First-principles data

MgZn2Sb2 [P-3m1] by hybrid DFT (HSE06) -> mean density of states in a window of roughly ±0.2 eV centred on E_F 0.086 states/eV per atom
HfTiAg intermetallic [P4/nmm] by MS-PBEl -> mean density of states in a window of roughly ±0.2 eV centred on E_F 0.669 states/eV per atom
calcium yttrium telluride CaY2Te3, (010)-oriented film, thickness ≈ 9 Å, Mg substituted for the outermost Ca by DFT (r2SCAN) -> mean density of states in a window of roughly ±0.2 eV centred on E_F 0.525 states/eV per atom
SrRhSi3 [I4mm] by OFR2 -> mean density of states in a window of roughly ±0.2 eV centred on E_F 0.364 states/eV per atom
ZrCuAg intermetallic [I4mm] by r2SCAN+SOC -> mean density of states in a window of roughly ±0.2 eV centred on E_F 0.510 states/eV per atom, average v_F 2.741 10⁵ m/s
magnesium tin nitride MgSn4N5 [Immm] by r2SCAN+SOC -> mean density of states in a window of roughly ±0.2 eV centred on E_F 0.152 states/eV per atom
tantalum titanium molybdenum silicide Ta2TiMoSi4 [Pmm2] by HISS -> mean density of states in a window of roughly ±0.2 eV centred on E_F 0.302 states/eV per atom
molybdenum tantalum niobium carbide Mo2TaNbC4 [Pmmm] by r2SCAN+SOC -> mean density of states in a window of roughly ±0.2 eV centred on E_F 0.469 states/eV per atom
InGa3As2Bi2 [Pmm2] by DFT (r2SCAN) -> mean density of states in a window of roughly ±0.2 eV centred on E_F 0.029 states/eV per atom
titanium vanadium carbide Ti2V2C3 [C2/m], biaxially strained by -2.25% in the (001) plane, cell otherwise fixed by DFT (r2SCAN) -> mean density of states in a window of roughly ±0.2 eV centred on E_F 0.377 states/eV per atom, mean in-plane stress σ_∥ (positive = tensile) -13.41 GPa
Nb2TaAu2 [I4/mmm], on the lattice of Nb2VAu2 by DFT (r2SCAN) -> mean density of states in a window of roughly ±0.2 eV centred on E_F 0.638 states/eV per atom, Voigt–Reuss–Hill shear modulus 78.28 GPa, VRH Young's modulus 211.9 GPa, elastic stiffness constant C11 316.1 GPa, elastic stiffness constant C12 227.8 GPa, elastic stiffness constant C13 190.4 GPa
vanadium digermanide (VGe2) [I4/mmm] by SOGGA11 -> mean density of states in a window of roughly ±0.2 eV centred on E_F 0.479 states/eV per atom, average v_F 4.546 10⁵ m/s
Li3Ga intermetallic [Fm-3m], constrained to the Li3Au lattice by hybrid DFT (HSE06) -> mean density of states in a window of roughly ±0.2 eV centred on E_F 0.332 states/eV per atom, average v_F 9.665 10⁵ m/s
RhCuAl4 [R-3m] by DFT (LDA) -> mean density of states in a window of roughly ±0.2 eV centred on E_F 0.352 states/eV per atom
Ag2Sb2SeS5 [Cm], at 6 GPa by rMS-RPBEl -> mean density of states in a window of roughly ±0.2 eV centred on E_F 0.504 states/eV per atom
AuCu4 intermetallic [I4/m] by hybrid DFT (HSE06) -> mean density of states in a window of roughly ±0.2 eV centred on E_F 0.232 states/eV per atom